Simulation summary

Formula, Space group, Functional, Result
orthorhombic Pd5Au6Zn, Immm, r2SCAN meta-GGA, mean Bader charge on palladium atoms 0.03 e; mean Bader charge on gold atoms -0.14 e; mean Bader charge on zinc atoms 0.71 e
orthorhombic La2ZnScSe5, Cmc2_1, r2SCAN meta-GGA, mean Bader charge on lanthanum atoms 1.77 e; mean Bader charge on zinc atoms 0.76 e; mean Bader charge on scandium atoms 1.72 e; mean Bader charge on selenium atoms -1.21 e
trigonal NaLi2YBi2, P-3m1, r2SCAN meta-GGA, mean Bader charge on sodium atoms 0.79 e; mean Bader charge on lithium atoms 0.86 e; mean Bader charge on yttrium atoms 1.72 e; mean Bader charge on bismuth atoms -2.11 e
Ta3Nb4Mo, P4/mmm, r2SCAN meta-GGA, mean Bader charge on tantalum atoms -0.09 e; mean Bader charge on niobium atoms 0.22 e; mean Bader charge on molybdenum atoms -0.60 e
rhombohedral Zr3NbCo8, R3m, r2SCAN meta-GGA, mean Bader charge on zirconium atoms 1.43 e; mean Bader charge on niobium atoms 0.79 e; mean Bader charge on cobalt atoms -0.63 e
orthorhombic yttrium pyrosilicate, Pnma, r2SCAN meta-GGA, mean Bader charge on yttrium atoms 2.33 e; mean Bader charge on silicon atoms 3.31 e; mean Bader charge on oxygen atoms -1.61 e
hexagonal PuAgCd, P-6m2, r2SCAN meta-GGA, mean Bader charge on plutonium atoms 0.92 e; mean Bader charge on silver atoms -0.59 e; mean Bader charge on cadmium atoms -0.33 e
monoclinic RbCuMnCl5, C2/c, r2SCAN+U+rVV10, mean Bader charge on rubidium atoms 0.87 e; mean Bader charge on copper atoms 0.97 e; mean Bader charge on manganese atoms 1.49 e; mean Bader charge on chlorine atoms -0.67 e
monoclinic Sr2Mn2SnO8, C2/m, r2SCAN+U, mean Bader charge on strontium atoms 1.64 e; mean Bader charge on manganese atoms 1.99 e; mean Bader charge on tin atoms 2.52 e; mean Bader charge on oxygen atoms -1.22 e
B2 rubidium chloride, -, r2SCAN+rVV10, mean Bader charge on rubidium atoms 0.85 e; mean Bader charge on chlorine atoms -0.85 e
orthorhombic LaTc2C2, Fddd, r2SCAN meta-GGA, mean Bader charge on lanthanum atoms 1.44 e; mean Bader charge on technetium atoms 0.54 e; mean Bader charge on carbon atoms -1.25 e
orthorhombic YFe2AsN, Cmcm, r2SCAN meta-GGA, mean Bader charge on yttrium atoms 1.87 e; mean Bader charge on iron atoms 0.48 e; mean Bader charge on arsenic atoms -1.11 e; mean Bader charge on nitrogen atoms -1.73 e
tetragonal Ti4NbRh5, P4/mmm, r2SCAN meta-GGA, mean Bader charge on titanium atoms 1.44 e; mean Bader charge on niobium atoms 1.00 e; mean Bader charge on rhodium atoms -1.35 e
monoclinic KMoO(P2O7), P2_1/c, r2SCAN+U, mean Bader charge on potassium atoms 0.91 e; mean Bader charge on molybdenum atoms 2.73 e; mean Bader charge on phosphorus atoms 3.89 e; mean Bader charge on oxygen atoms -1.43 e
MgAg2Au, I-4m2, r2SCAN meta-GGA, mean Bader charge on magnesium atoms 1.60 e; mean Bader charge on silver atoms -0.30 e; mean Bader charge on gold atoms -1.00 e
hexagonal CaZn2Al3, P6/mmm, r2SCAN meta-GGA, mean Bader charge on calcium atoms 1.37 e; mean Bader charge on zinc atoms -1.19 e; mean Bader charge on aluminum atoms 0.34 e